Simulation summary

BiSnSbO6 (P312), N on O's site, in the growth that favours it most | r²SCAN with HSE06 band edges | defect formation energy E^f for a mid-gap Fermi level 2.80 eV